monoclinic Sc₃AsS₂Se₄ (Cm, #8) was studied in HSEsol, where its computed VBM–CBM gap equals 1.4 eV. Within r²SCAN + SOC, hole carriers in tetragonal Ga₄GeSb₂Te (I4̄2m, #121) (remark: The undoped crystal's own electrons and holes change the coefficient by 10 μV/K or more up to 10¹⁸ per cm³ at 600 K and up to 10¹⁹ at 900 K, and the second set's often at heavier doping and lower temperature too. Those values, of which some even have their sign reversed, hang on the gap, and on giving electrons and holes the same relaxation time. r2SCAN usually makes a gap too narrow. HSE06 gives these bands a gap of 0.74 eV) is found to have a thermoelectric power at 600 K and a carrier density of 1e+18 cm⁻³ of 318 μV/K, a thermoelectric power at 600 K and a carrier density of 1e+19 cm⁻³ of 302 μV/K and a thermoelectric power at 600 K and a carrier density of 1e+20 cm⁻³ of 141 μV/K. Within r²SCAN, monoclinic ZnCu₂GeTe₂S₂ (C2, #5) is found to have an atomic volume of 23 A^3/atom. Within r²SCAN, tetragonal Sn₄Pd₃NiCa₂ (P4̄m2, #115) is found to have a color coordinate L* of 82, an a* value of -1, a CIELAB b* of 11 and a chroma in the CIE L*a*b* colour space of 11. Within r²SCAN, orthorhombic Al₂Au₄Zr (Pnma, #62) is found to have an electric field gradient Vzz at Zr of 5.43 ×10²¹ V/m², a (Vxx − Vyy)/Vzz at the Zr site of 0.09, a magnitude of CQ(Zr) of 23.1 MHz and a position of the highest-frequency peak in the zirconium NQR spectrum of 6.92 MHz. Within r²SCAN, monoclinic Al₂BeGeN₄ (Pc, #7) is found to have an atomic volume of 10 A^3/atom. TaAlB (Cmcm) was studied in r²SCAN, where its atomic volume equals 12 A^3/atom. tetragonal MnZrHf₂ (P4/mmm, #123) was studied in r²SCAN, where its ε2^inter(0.5 eV) equals 80, its ε2^inter(0.75 eV) equals 61, its ε2^inter(1 eV) equals 55, its ε2^inter(1.25 eV) equals 36, its ε2^inter(1.5 eV) equals 25 and its ε2^inter(2 eV) equals 15. Within r²SCAN+U, åkermanite-type CoBa₂Ge₂O₇ is found to have an average spin moment per Co atom including induced moments of 3 μB. Within r²SCAN+U, SrV2(P2O7)2 (P-1) is found to have an electric field gradient Vzz at Sr of 10.3 ×10²¹ V/m², a (Vxx − Vyy)/Vzz at the Sr site of 0.59, a magnitude of CQ(Sr) of 75.7 MHz and a position of the highest-frequency peak in the strontium NQR spectrum of 12.3 MHz. I41md NbP(101) on I41/amd ThSiO4(110) was studied in r²SCAN+rVV10 with HSE06 band edges (remark: this method failed a lab check: a barrier's change between two metals on one substrate), where its Schottky barrier height for electrons equals 2.14 eV and its Schottky barrier height for holes equals 4.66 eV. Within r²SCAN+rVV10, monoclinic Y₄Sb₂TeSe (P2/m, #10) is found to have a second-order elastic constant C11 of 121 GPa, a second-order elastic constant C12 of 34.8 GPa, a second-order elastic constant C13 of 51.8 GPa, a second-order elastic constant C22 of 122 GPa, a second-order elastic constant C23 of 51.8 GPa and a second-order elastic constant C33 of 106 GPa. Cr substituting for Y in monoclinic BiY₃O₃ (C2/m, #12) (site 4i at 0.13 0 0.9) was studied in r²SCAN with HSE06 band edges (remark: further charges may be stable), where its ZPL energy for electron capture by the -1 charge state equals 0.45 eV, its Franck–Condon shift for electron capture at charge -1 equals 0.35 eV, its mean phonon energy ħω for electron capture at q = -1 equals 16 meV, its lower bound on the Huang–Rhys factor S for electron capture in charge state -1 equals 21.9 and its classical ΔEb for nonradiative electron capture at charge -1 equals 0.01 eV. F substituting for O in trigonal AgAsTeO₆ (P3̄1c, #163) (in equilibrium with the phases into which the crystal would decompose) was studied in r²SCAN with HSE06 band edges (remark: further charges may be stable), where its E_f(q = +1, EF = E_VBM) equals -0.01 eV and its E_f(q = -1, EF = E_VBM) equals 3.26 eV. CsZnAl2As3 (P42/mmc) was studied in r²SCAN, where its modulus of rigidity (G) equals 29 GPa and its Young's modulus equals 73 GPa. monoclinic Pu₃Cs₄Si₄O₁₇ (C2/m, #12) was studied in r²SCAN, where its electron band mass equals 1.20 m_e.